{"compound": "Ag2 N4 O8 Pd1", "space_group": "#14", "method": "DFT-r2SCAN", "unit cell volume [Å³]": 792.0, "number of atoms in the cell": 60}
{"compound": "Cs2RhF6", "space_group": "P-3m1", "method": "DFT-HSE06", "unit cell volume [Å³]": 175.7, "number of formula units Z": 1}
{"compound": "Ce1 O8 Th3", "space_group": "#166", "method": "r2SCAN+rVV10", "unit cell volume (hexagonal axes) [Å³]": 512.6, "number of formula units Z": 3, "volume per atom [Å³]": 14.24}
{"compound": "As1 Hf2 S2", "space_group": "#166", "method": "rev-vdW-DF2", "unit cell volume (hexagonal axes, Z = 3) [Å³]": 317.7, "volume per atom [Å³]": 21.18}
{"compound": "cryolite-type Na₃YF₆", "method": "DFT-PBEsol", "unit cell volume [Å³]": 284.4, "number of formula units Z": 2}
{"compound": "Ga5P3As2", "space_group": "Imm2", "method": "MACE-MPA-0 (machine-learned potential)", "unit cell volume [Å³]": 438.3, "number of formula units Z": 2}
{"compound": "Au1 C2 Sb1 V4", "space_group": "#187", "method": "DFT-r2SCAN", "unit cell volume [Å³]": 104.0, "number of atoms in the cell": 8}
{"compound": "K1 Mg2 Na1 P2", "space_group": "#99", "method": "PET-MAD-S 1.6+D3(BJ) (machine-learned potential)", "unit cell volume (6 atoms) [Å³]": 136.1}